First-principles data

Task: estimate the r2SCAN meta-GGA result for hexagonal Cu<sub>6</sub>AgSn [P-6m2].
Answer: tin 5p occupation number per atom 3.4 and DOS-weighted average of E − E<sub>F</sub> over occupied Sn 5p states -4.22 eV

Task: estimate the r2SCAN+U result for tetragonal ZnMnWO<sub>6</sub> [P4<sub>2</sub>nm].
Answer: oxygen 2p occupation number per atom 5.0 and normalized first moment of the occupied O 2p projected density of states about the VBM -3.11 eV

Task: estimate the r2SCAN meta-GGA result for rhombohedral Mg<sub>3</sub>Ag<sub>4</sub>Ga [R-3m].
Answer: silver 4d occupation number per atom 9.9, DOS-weighted average of E − E<sub>F</sub> over occupied Ag 4d states -5.54 eV, gallium 4s occupation number per atom 1.5, DOS-weighted average of E − E<sub>F</sub> over occupied Ga 4s states -6.56 eV, gallium 4p occupation number per atom 3.2 and DOS-weighted average of E − E<sub>F</sub> over occupied Ga 4p states -3.13 eV

Task: estimate the r2SCAN meta-GGA result for hexagonal CeAuGe [P6<sub>3</sub>mc].
Answer: cerium 5d occupation number per atom 2.0, DOS-weighted average of E − E<sub>F</sub> over occupied Ce 5d states -3.08 eV, cerium 4f occupation number per atom 1.2, DOS-weighted average of E − E<sub>F</sub> over occupied Ce 4f states -0.55 eV, gold 5d occupation number per atom 9.5 and DOS-weighted average of E − E<sub>F</sub> over occupied Au 5d states -5.43 eV

Task: estimate the r2SCAN+rVV10 result for hexagonal Ba<sub>3</sub>SbBO<sub>3</sub> [P6<sub>3</sub>/mmc].
Answer: boron 2p occupation number per atom 1.0, normalized first moment of the occupied B 2p projected density of states about the VBM -5.65 eV, oxygen 2p occupation number per atom 5.1 and normalized first moment of the occupied O 2p projected density of states about the VBM -4.12 eV

Q: What does r2SCAN+rVV10 give for MgUI6 [C2/c]?
A: The uranium 6d occupation number per atom is 2.4, the uranium 5f occupation number per atom is 2.9, the normalized first moment of the occupied U 5f projected density of states about the VBM is -0.61 eV, the iodine 5p occupation number per atom is 5.3 and the normalized first moment of the occupied I 5p projected density of states about the VBM is -1.98 eV.

Task: estimate the r2SCAN meta-GGA result for monoclinic Ti<sub>6</sub>OS<sub>2</sub> [C2/m].
Answer: titanium 3d occupation number per atom 3.0, DOS-weighted average of E − E<sub>F</sub> over occupied Ti 3d states -1.85 eV, oxygen 2p occupation number per atom 4.9, DOS-weighted average of E − E<sub>F</sub> over occupied O 2p states -7.61 eV, sulfur 3p occupation number per atom 4.5 and DOS-weighted average of E − E<sub>F</sub> over occupied S 3p states -6.46 eV

Task: estimate the r2SCAN meta-GGA result for hexagonal DyCdGa [P-62m].
Answer: dysprosium 5d occupation number per atom 2.2, DOS-weighted average of E − E<sub>F</sub> over occupied Dy 5d states -2.27 eV, cadmium 4d occupation number per atom 9.9, DOS-weighted average of E − E<sub>F</sub> over occupied Cd 4d states -9.44 eV, gallium 4s occupation number per atom 1.3 and DOS-weighted average of E − E<sub>F</sub> over occupied Ga 4s states -6.64 eV